## Rh4Zr3Mg (space group R-3m, no. 166)
r2SCAN results
reflectivity at 450 nm: 44 %
reflectivity at 550 nm: 38 %
reflectivity at 633 nm: 40 %
reflectivity at 650 nm: 42 %

## cotunnite-type CaF2
HSE06+BSE results
remark: doubtful: differences from other cells or methods may come from unequal k-meshes, smearings or other settings
binding energy Eb of the lowest-energy direct exciton: 1.545 eV
lowest optically allowed excitonic transition energy: 8.314 eV
experiment: CaF2 (Fm-3m): exciton binding energy 1 eV (single crystal, from exciton peak to conduction band bottom, spectra accuracy about 0.6 eV, X-ray emission/quantum yield spectra)

## MgCo2F6 (space group R3)
r2SCAN+U results
Bader volume averaged over Mg sites: 4.5 Å³
Bader volume averaged over Co sites: 9.5 Å³
Bader volume averaged over F sites: 14.3 Å³

## AlTa3N (space group Cmcm, no. 63)
r2SCAN results
volume-normalized absorption cross section of a small nanosphere in water (400–700 nm): 13 μm²/μm³
volume-normalized absorption cross section of a small nanosphere in water (700–1350 nm): 5.0 μm²/μm³

## Ba2MgAu3In4 (space group P-4m2)
r2SCAN results
Bader volume averaged over Ba sites: 27.9 Å³
Bader volume averaged over Mg sites: 9.2 Å³
Bader volume averaged over Au sites: 31.2 Å³
Bader volume averaged over In sites: 27.3 Å³

## Y5CS4 (space group I4/mmm, no. 139)
r2SCAN results
remark: metallic, and in good metals electrons carry most of the heat
bulk-to-shear modulus ratio: 1.56
compressional wave velocity: 6.17 km/s
transverse speed of sound: 3.63 km/s
mean sound velocity vm: 4.02 km/s
ΘD: 438 K
minimum lattice thermal conductivity κ_min: 1.0 W m-1 K-1

## Al3PdCa2(10-11) (space group P6_3/mmc, no. 194), terminated by a half-occupied layer of Pd, with Al beneath
r2SCAN results
isotropic surface stress f (tensile positive): 1.1 N/m

## AgPt2Rh (space group R-3m, no. 166)
r2SCAN results
saturation magnetization: 0.19 T
spin polarisation at the Fermi level: -5 %

## Rh3Ni3S8 (space group R-3m, no. 166)
r2SCAN results
density of states at the Fermi energy: 0.50 per eV per atom

## YMg4Au2 (space group P42/mnm)
r2SCAN results
shortest Mg–Au distance: 2.73 angstrom
shortest Y–Au distance: 3.13 angstrom

## C10H15N5O4 (space group P2_1, no. 4)
r2SCAN+SOC results
valence-band spin splitting: 0.00 meV
spin splitting ΔCB: 0.00 meV

## FeNi2HgN (space group P4/mmm), on the lattice of FeNi2ZnN
OFR2 results
remark: doubtful: a control may not isolate what it is meant to, or may not be quite as described
electronic DOS in a window of about ±0.2 eV centered on the Fermi energy: 0.773 states/eV per atom
spin polarization near EF: -45.19 %
maximum local spin moment: 2.146 μ_B

## YPuS3 (space group Pnma)
r2SCAN results
average electron effective mass: 0.86 m₀

## Mg2BO3F (space group Pnma, no. 62), vacant oxygen site, site 4c at 0.03 0.25 0.86
r2SCAN with HSE06 band edges results
remark: further charges may be stable
charge-state transition level (-1/-2) referenced to the VBM: 6.30 eV
charge-state transition level (-1/-2) under the CBM: 0.24 eV

## C19H13N3 (space group P-1, no. 2)
r2SCAN+rVV10 results
average N Bader charge: -0.51 e

## MoNpScO6 (space group P4_2nm, no. 102)
HSE06 results
calculated Eg: 1.94 eV

## Sn2AlCuO6 (space group C2/m, no. 12)
r2SCAN+rVV10 results
enthalpy of formation: -1.92 eV per atom

## RhSc2 (space group I4/mcm, no. 140)
r2SCAN results
reflectivity at 450 nm: 40 %
reflectivity at 550 nm: 46 %
reflectivity at 633 nm: 51 %
reflectivity at 650 nm: 51 %

## Ga3Au4AgBa2 (space group P-4m2, no. 115)
r2SCAN results
density of states at the Fermi level with spin-orbit coupling: 0.47 per eV per atom

## ZrO2(100) (Pca2_1) grown on SiO2(001) (P4_32_12)
r2SCAN+rVV10 with HSE06 band edges results
Ev(film) - Ev(substrate): 0.41 eV
Ec(film) - Ec(substrate): -1.68 eV

## La5BiSb4 (space group R-3m)
r2SCAN+rVV10 results
imaginary part of the dielectric constant due to interband transitions at 0.5 eV: 6.1
imaginary part of the dielectric constant due to interband transitions at 0.75 eV: 12
imaginary part of the dielectric constant due to interband transitions at 1 eV: 12
imaginary part of the dielectric constant due to interband transitions at 1.25 eV: 12
imaginary part of the dielectric constant due to interband transitions at 1.5 eV: 11
imaginary part of the dielectric constant due to interband transitions at 2 eV: 9.3

## Li8TaNb7O24 (space group R3), W on Ta's site
HSE06 results
zero-phonon line energy E_ZPL for capture of a hole by the defect with charge 0: 4.17 eV
reorganisation energy λ for hole capture by a centre of charge 0: 1.01 eV
⟨ħω⟩ (h⁺ capture, initial q = 0): 86 meV
lower-bound estimate of the Huang–Rhys parameter S for hole trapping in charge state 0: 11.7
classical nonradiative hole-trapping barrier (defect charge 0 before capture): 2.47 eV
peak photon energy emitted if hole capture by the 0 charge state is radiative: 3.16 eV

## SnCuAg (space group Amm2, no. 38)
HISS results
calculated Eg: 0.00 eV

## Nb2Mg4O9 (space group P-3c1, no. 165), at 300 K
r2SCAN results
lattice thermal conductivity κL: 7.6 W m-1 K-1
lattice thermal conductivity without isotope scattering: 7.7 W m-1 K-1
κL at 100 nm grain size: 4.9 W m-1 K-1
lattice thermal diffusivity: 2.7 mm²/s
CV/V: 2.85 MJ/(m³ K)
heat-capacity-weighted anharmonic phonon linewidth as a percentage of frequency: 1.8